DFT results

Task: estimate the r²SCAN0 result for CF$_5$NS$_2$ (space group No. 2) (+2% biaxial strain in the (100) plane).
Answer: calculated minimum direct band gap 5.783 eV